Computed values

- MgTi2Se4 (space group C2/m): r2SCAN+SOC μ_orb of Ti (spins ∥ b) -0.013 μ_B
- Co4NiPt (space group Pmmm, orthorhombic): r2SCAN+SOC orbital moment per Ni atom (M ∥ c) 0.055 μ_B, μ_orb of Ni (spins ∥ b) 0.049 μ_B
- ZrCo2Ni (space group P4/mmm): r2SCAN+SOC orbital moment per Co atom (M ∥ c) 0.062 μ_B, orbital magnetic moment of cobalt with spins along the a axis 0.051 μ_B, orbital magnetic moment of nickel with spins along the a axis 0.006 μ_B
- ZrTi5Mn4 (space group P4/mmm): r2SCAN+SOC orbital moment per Zr atom (M ∥ c) -0.002 μ_B, orbital magnetic moment of zirconium with spins along the a axis -0.003 μ_B
- La5CoIn (space group P4/mmm, tetragonal): r2SCAN+SOC orbital moment per Co atom (M ∥ c) 0.050 μ_B, orbital magnetic moment of cobalt with spins along the a axis 0.050 μ_B
- Ti8CoAu3 (space group P4/mmm, tetragonal): r2SCAN+SOC orbital magnetic moment of cobalt with spins along the a axis 0.037 μ_B
- GdTeCl (space group P4/nmm): r2SCAN+SOC orbital moment per Gd atom (M ∥ c) 0.023 μ_B
- AuVS2 (space group P63/mmc, hexagonal): r2SCAN+SOC orbital moment per V atom (M ∥ c) -0.003 μ_B, orbital magnetic moment of vanadium with spins along the a axis -0.011 μ_B